Simulation summary

When the (100) surface plane of iron(III) titanate (Cmcm) (top layer Fe2TiO5, then Fe2TiO5) is calculated with r²SCAN+U, the energy of occupied surface states above the valence band maximum is 0.17 eV and the directionally averaged tensile surface stress is 2.3 N/m.
We ran DFT-r2SCAN on CaGdO2 (R-3m) and found that its magnitude of CQ(Gd) is 106 MHz, its highest pure quadrupole resonance frequency of gadolinium is 53.8 MHz, its principal component of the electric field gradient at the oxygen site is 0.09 ×10²¹ V/m², its η of the EFG at O is 0.36, its magnitude of CQ(O) is 0.057 MHz and its highest pure quadrupole resonance frequency of oxygen is 0.017 MHz.
We ran DFT-r2SCAN on Al2MgO6Si (R-3) and found that its theoretical direct gap Eg,dir is 6.858 eV.
When Al3Mn2V (P4mm) is calculated with DFT-r2SCAN, the reflectivity at 450 nm is 52 %, the reflectivity at 550 nm is 50 %, the reflectivity at 633 nm is 49 % and the reflectivity at 650 nm is 51 %.
We ran DFT-PBEsol on Al6Ba4O12Te (I-43m) (remark: doubtful) and found that its mh* (harmonic average over directions) is 2.076 m_0.
We ran DFT-HSE06 on the (100) surface plane of In3Ru (P42/mnm) (top layer RuIn2, then RuIn2, from the bulk band edges) and found that its E_vac − E_CBM is 3.71 eV.
We ran r²SCAN+rVV10 on CsSbO3 (R-3) and found that its principal component of the electric field gradient at the cesium site is -5.72 ×10²¹ V/m², its η of the EFG at Cs is 0.00, its magnitude of CQ(Cs) is 0.475 MHz, its highest pure quadrupole resonance frequency of cesium is 0.102 MHz, its principal component of the electric field gradient at the antimony site is 1.32 ×10²¹ V/m² and its η of the EFG at Sb is 0.00.
When Al2HfMn (P4/mmm) is calculated with DFT-r2SCAN, the enthalpy of formation is -0.36 eV/atom.
We ran r²SCAN+rVV10 on Mo2Sb3P2 (C2/m) and found that its density ρ is 6.90 g/cc, its energy above the convex hull of competing phases is 371 meV/atom, its cohesive energy Ec is 3.97 eV/atom and its electronic DOS g(EF) is 0.74 per eV per atom.
When Ag3In2Ni (P2/m) is calculated with DFT-HSE06 (remark: without LO-TO splitting), the ω_max(Γ) is 183 1/cm.
When a randomly mixed alloy of AlxGa1−xP (x = 0.108) (F-43m) is calculated with DFT-HSE06, the theoretical band-gap energy is 2.28 eV.
We ran DFT-HSE06 on the (11-20) surface of CdInSbSe (R3m) (9.0 Å film) and found that its E_vac − E_CBM is 3.75 eV.
When Al2O6Te (P42/mnm) is calculated with DFT-r2SCAN, the Froehlich coupling parameter of the electron polaron is 1.49, the binding energy of the electron polaron is 142 meV, the polaronic electron mass is 0.62 m_0, the Fröhlich electron-phonon coupling parameter for holes is 2.53, the hole polaron stabilization energy is 246 meV and the effective mass of the hole polaron is 2.3 m_0.
When CaZnSiO4·H2O (Cc) is calculated with DFT-r2SCAN, the maximum longitudinal piezoelectric stress coefficient is 0.47 C/m², the max. longitudinal piezo coefficient d is 3.8 pC/N, the maximum shear piezoelectric coefficient d is 5.5 pC/N, the absolute value of the hydrostatic piezoelectric charge coefficient is 2.3 pC/N, the longitudinal g_max is 54.6 mV m/N and the max. coupling kt² is 2.3 %.
When Y2RuIrGa4 (Amm2) is calculated with DFT-r2SCAN, the ωp is 4.13 eV, the vF,rms is 4.04 ×10⁵ m/s, the resistivity–mean free path product (ρλ) is 13.0 ×10⁻¹⁶ Ω m², the lowest free-carrier plasma energy is 3.40 eV, the ωp,max is 5.00 eV and the ρλ product along the best axis is 9.44 ×10⁻¹⁶ Ω m².
When Ge2NY4 (I4/mmm) is calculated with r²SCAN+SOC, the mean atomic volume is 22.8 Å3/atom.
We ran r²SCAN+rVV10 on C14H14IN3O3S (P-1) and found that its energy above the ground-state hull is 273 meV/atom, its cohesive energy Ec is 4.82 eV/atom, its density ρ is 1.93 g/cc and its formation energy per atom including spin-orbit coupling is -0.149 eV/atom.
When S substituting for O (site 2 of 2) in CuGaO2 (Pna21) (1 in 16) is calculated with rev-vdW-DF2, the theoretical electronic gap between occupied and empty levels is 0.148 eV.
We ran DFT-r2SCAN on ThV2O7·2H2O (P-1) and found that its single-crystal elastic constant C45 is -5.2 GPa, its single-crystal elastic constant C46 is 0.9 GPa and its single-crystal elastic constant C56 is 3.4 GPa.
When O4PaW (I-4m2) is calculated with r²SCAN+U, the electron eff. mass (ab plane) is 33 m_0.
When SrCa2Si6 (C2/m) is calculated with DFT-r2SCAN (remark: metallic, and in good metals electrons carry most of the heat), the ratio of bulk modulus to shear modulus is 1.63, the longitudinal elastic wave velocity (vl) is 6.42 km/s, the transverse speed of sound is 3.72 km/s, the mean sound speed is 4.13 km/s, the Debye characteristic temperature is 438 K and the minimum lattice thermal conductivity is 0.98 W m⁻¹ K⁻¹.
When AgInMg2Se4 (I-42m) is calculated with r²SCAN with spin–orbit coupling, the undoped Seebeck coefficient at 900 K in the density-of-states scattering model is -897 uV/K.
We ran DFT-r2SCAN on CsN2V (Fd-3m) (at 300 K) and found that its cutoff frequency for 50% of the phonon heat transport in 100 nm grains is 218 1/cm and its cutoff frequency for 90% of the phonon heat transport in 100 nm grains is 386 1/cm.
When Ti6Rh5Ga (Immm) is calculated with DFT-r2SCAN, the mean atomic volume is 14.8 Å3/atom.